We ran r²SCAN on rhombohedral GeNb₃(PO₄)₆ (R3, No. 146) and found that its shear modulus of elasticity is 42.9 GPa, its Young modulus is 105 GPa, its Poisson ratio (ν) is 0.22, its D_calc is 3.28 g/cm³, its bulk modulus B is 61.9 GPa and its universal anisotropy factor AU is 1.6.